DFT results

DFT-r2SCAN run on EuF2 (Fm-3m), (111) surface, ending in F over Eu finished: surface energy = 0.43 J/m2
HSE06 + spin-orbit coupling run on In2TeSe2 (C2/m, monoclinic) finished: undoped carriers of each sign (600 K) = 6.8e+15 per cm³, undoped carriers of each sign (900 K) = 3.1e+17 per cm³